First-principles data

PET-OMat-S (machine-learned potential) gives Rb2Au6SnPb (R3m) a unit-cell volume (hexagonal axes, 30 atoms) of 910.0 Å³ and a volume per atom of 30.33 Å³.
r2SCAN gives CCuN (R3m) a volume of the unit cell (hexagonal axes) of 106.5 Å³ and a number of atoms in the cell of 9.
r2SCAN gives Cu2ZrTe3 (C2/m) a unit cell volume of 610.9 Å³ and a number of formula units Z of 4.
PBEsol predicts that CdLa₂Si₂ (Immm) has a cell volume of 238.5 Å³, a number of formula units Z of 2 and a volume per atom of 23.85 Å³.
r2SCAN gives PrMnNi4 (F-43m) a conventional cell volume (Z = 4) of 343.9 Å³.
HSEsol gives Cu2BeSiTe4 (I-42m) a volume of the unit cell of 391.0 Å³ and a number of formula units Z of 2.
PET-OMat-S (machine-learned potential) gives AlAsBSb (R3m) a cell volume (hexagonal axes) of 240.4 Å³, a number of atoms in the cell of 12 and a volume per atom of 20.03 Å³.
r2SCAN gives CaCN2 (R-3m) a cell volume V (hexagonal axes, 12 atoms) of 173.8 Å³.
r2SCAN+rVV10 gives AsInRb₂Te (Pbcm) a volume of the conventional unit cell of 773.0 Å³, a number of formula units Z of 4 and a volume per atom of 38.65 Å³.
PBEsol predicts that Cd₂GaNaSSe₃ (Cm) has a unit cell volume of 421.8 Å³ and a number of atoms in the cell of 16.
r2SCAN+rVV10 gives C₂GaN₄Na (Pnma) a unit cell volume (Z = 4) of 405.4 Å³.
PET-OMat-S+D3(BJ) (machine-learned potential) gives Al₃As₂Sb (Imm2) a cell volume V (12 atoms) of 297.0 Å³ and a volume per atom of 24.75 Å³.
PBEsol predicts that LaH3O3 (P63) has a unit cell volume (14 atoms) of 136.1 Å³.
HSE06 predicts that As₂CaO₆ (C2/c) has a unit-cell volume (36 atoms) of 552.6 Å³ and a volume per atom of 15.35 Å³.
MACE-MPA-0 (machine-learned potential) gives Ge₆Mo₅Pb (P3m1) a cell volume V of 232.2 Å³ and a number of atoms in the cell of 12.
r2SCAN gives Ca₂MgSr (P4mm) a conventional cell volume (4 atoms) of 161.4 Å³ and a volume per atom of 40.36 Å³.
PET-MAD-S 1.6 (machine-learned potential) gives AlAs₂B (P4̄m2) a volume of the conventional unit cell (4 atoms) of 72.71 Å³.
CHGNet 0.3.0 (machine-learned potential) predicts that zinc-blende GaN (F-43m) has a conventional cell volume of 93.31 Å³ and a number of atoms in the cell of 8.
PBEsol predicts that La₃N₃P₂Pt₂ (I4/mmm) has a unit cell volume (Z = 2) of 334.4 Å³.
r2SCAN predicts that NRu₂ (R3̄m) has a unit cell volume (hexagonal axes, 9 atoms) of 99.32 Å³.
MACE-MPA-0 (machine-learned potential) gives Bi₃IO₄ (P4/mmm) a unit-cell volume (Z = 1) of 160.1 Å³ and a volume per atom of 20.02 Å³.
r2SCAN+rVV10 predicts that AuBr₄Pu (C2/c) has a cell volume V (Z = 4) of 803.3 Å³.
PBEsol gives wurtzite BrLi a unit cell volume of 97.98 Å³, a number of atoms in the cell of 4 and a volume per atom of 24.50 Å³.
MACE-MPA-0 (machine-learned potential) gives CoFe (P2₁/m) a unit cell volume (4 atoms) of 46.41 Å³ and a volume per atom of 11.60 Å³.
PBE predicts that BaCuVS4 (Ama2) has a unit-cell volume (Z = 4) of 693.0 Å³ and a volume per atom of 24.75 Å³.
PBE+D3(BJ) gives Sn2SiGeO8 (Imm2) a volume of the conventional unit cell (24 atoms) of 256.3 Å³.
r2SCAN predicts that Na3SeO4F (I4/mcm) has a unit cell volume of 455.9 Å³ and a number of formula units Z of 4.
r2SCAN gives O₈ScTa₂Y (C2) a cell volume of 280.4 Å³, a number of atoms in the cell of 24 and a volume per atom of 11.68 Å³.
PET-OMat-S (machine-learned potential) gives Cu₂MgY (P4/mmm) a unit cell volume of 73.86 Å³ and a number of formula units Z of 1.
r2SCAN gives SrMgIrZn (R3m) a cell volume (hexagonal axes, 12 atoms) of 283.8 Å³.
revPBE+D3 gives Li₂SO₄·H₂O (P2₁) a unit-cell volume (20 atoms) of 199.4 Å³.
PBE predicts that T2-phase NaNbO₃ has a cell volume of 122.4 Å³, a number of atoms in the cell of 10 and a volume per atom of 12.24 Å³.